formula; space group; theory; remark; result
α-tantalum hemicarbide; P-3m1; DFT-HSE06; -; "cell volume V 41.22 Å³; number of formula units Z 1; volume per atom 13.74 Å³"
Mn8N; Fm-3m; DFT (LDA); doubtful: the cell isn't fully relaxed; cell volume V (Z = 4) 347.1 Å³